Calculated properties

Crystal & Symmetry & Theory & Holes' deformation potential [eV] \\
\hline
Cd1 Cu2 Se2 Si1 Te2 & No. 42 & strained cells' levels (r2SCAN, without spin-orbit coupling) & 1.9 \\